Simulation summary

Cs2MoSe4 (space group Pnma, #62) by r2SCAN+rVV10 -> atomic volume 35.8 Å^3/atom